{"compound": "Cr2NiSe4", "space_group": "C2/m", "method": "DFT (r2SCAN)", "maximum spin moment within an atomic sphere [Bohr magnetons]": 2.81}
{"compound": "Mn3CaO5", "space_group": "P21/m", "method": "hybrid DFT (HSE06)", "max abs(m) in Mn atomic spheres [Bohr magnetons]": 3.72}
{"compound": "C5H11IN2OS", "space_group": "P-1", "method": "r2SCAN+rVV10", "mean net atomic charge of C from Bader analysis [e]": 0.29, "mean net atomic charge of H from Bader analysis [e]": 0.25, "mean net atomic charge of O from Bader analysis [e]": -1.22, "mean net atomic charge of N from Bader analysis [e]": -1.33, "mean net atomic charge of S from Bader analysis [e]": 0.35, "mean net atomic charge of I from Bader analysis [e]": -0.68}
{"compound": "TaTi2La3O11", "space_group": "Pmc21", "method": "DFT (r2SCAN)", "effective mass of holes in the a direction [m_e]": 1.7, "c-axis hole mass mh,c [m_e]": 16, "hole effective mass along the b axis [m_e]": 46}
{"compound": "ditungsten carbide (W2C)", "space_group": "P-31m", "method": "DFT (r2SCAN)", "median phonon energy weighted by contribution to the resistivity at 77 K [meV]": 12}
{"compound": "Gd2OSeF2", "space_group": "P63/m", "system": "at T = 600 K", "method": "DFT (r2SCAN)", "median mean free path Λ of thermal energy carriers [nm]": 13, "median velocity of the phonons responsible for heat conduction [km/s]": 2.2, "median τ of heat-carrying phonons [ps]": 5.8}
{"compound": "O3-RhNaO2", "system": "at T = 600 K", "method": "DFT (r2SCAN)", "third-order anharmonic force in classically sampled thermal configurations as a percent of the harmonic force": 22, "percentage contribution of four-phonon processes to the scattering of heat-carrying phonons": 22, "100 × κC/(κP + κC)": 2}
{"compound": "ZnAg3Ca4", "space_group": "Pmm2", "method": "DFT (r2SCAN)", "C44 [GPa]": 21.7, "C55 [GPa]": 17.1, "C66 [GPa]": 25.4}
{"compound": "SnCuNiMg", "space_group": "F-43m", "method": "hybrid DFT (HSE06)", "formation energy [eV atom⁻¹]": -0.23}
{"compound": "UKSbO6", "space_group": "Ima2", "method": "DFT (r2SCAN)", "me*[001] [m_e]": 13}
{"compound": "Pb6B10O21", "space_group": "P-1", "system": "H(i)", "method": "DD-RSH-CAM", "charge-state transition level (-/+) referenced to the VBM [eV]": 3.86, "charge-state transition level (-/+) under the CBM [eV]": 1.66}
{"compound": "NaGeSbO5", "space_group": "C2/c", "method": "r2SCAN+rVV10", "crystal density [g/cm3]": 5.06, "E_hull (compound itself excluded from the hull) [meV atom⁻¹]": -8, "E_coh [eV atom⁻¹]": 4.65}
{"compound": "palladium phosphide sulfide (PdPS)", "space_group": "Pbcn", "system": "2D form, 1 monolayer", "method": "HSE06+D3", "cleavage energy [J m-2]": 0.43}
{"compound": "In3Ag2IrMg3", "space_group": "P-62m", "method": "DFT (r2SCAN)", "unscreened free-carrier plasma energy ħω_p [eV]": 4.61, "minimum unscreened ħω_p over polarizations [eV]": 3.83, "lowest plasmon frequency [eV]": 12.09, "−ε′/ε″ (633 nm)": 0.70, "solar absorptance of an opaque sample [%]": 30, "light transmittance τv of a 10 nm layer [%]": 21}
{"compound": "IGZO (InGaZnO4)", "space_group": "P2/m", "system": "Al(Zn)–Li(Zn), modeled as an ordered alloy", "method": "PBE0", "binding energy of the complex (energy released on pairing) for Al(Zn)^+ + Li(Zn)^0 -> (Al(Zn)–Li(Zn))^+ [eV]": 0.09, "binding energy of the complex (energy released on pairing) for Al(Zn)^+ + Li(Zn)^- -> (Al(Zn)–Li(Zn))^0 [eV]": 0.47}
{"compound": "VNb3C2As2", "space_group": "P3m1", "method": "DFT (r2SCAN)", "σ_abs/V for a small spherical nanoparticle in water at λ = 400–700 nm [μm²/μm³]": 13, "σ_abs/V for a small spherical nanoparticle in water at λ = 700–1350 nm [μm²/μm³]": 4.7}